[r²SCAN] cobalt monophosphide (space group Cmc2_1, No. 36): σ_abs/V for a small spherical nanoparticle in water at λ = 400–700 nm = 10 μm²/μm³, σ_abs/V for a small spherical nanoparticle in water at λ = 700–1350 nm = 3.4 μm²/μm³
[r²SCAN] RaCe2FeS5 (space group I4/mcm, No. 140): minimum iron–sulfur bond distance d_min = 2.29 Å, minimum cerium–sulfur bond distance d_min = 2.82 Å, minimum radium–sulfur bond distance d_min = 3.43 Å